Computed values

Ga3 Ni1 Zr2 [Cm]
functional: r2SCAN meta-GGA
r2SCAN electron-phonon resistivity at 300 K in the lowest-resistivity direction, including any SOC correction: 30.22 micro-ohm cm